Computed values

r²SCAN predicts that ZnSc4N3 in #194 has a CIELAB lightness L* of 55, an a* (CIELAB colour) of 0.00, a CIELAB b* (+ yellow, − blue) of -5 and a CIELAB chroma of 5. r²SCAN predicts that YPt6Zn in #123 has a CIELAB lightness L* of 80, an a* (CIELAB colour) of -3, a CIELAB b* (+ yellow, − blue) of -7 and a CIELAB chroma of 7.